First-principles data

PBEsol gives tetragonal Fe2ZnSi (space group P4/mmm, no. 123) (ε_[001] = +1.5%, uniaxial) a net magnetization of 0.34 μB/atom.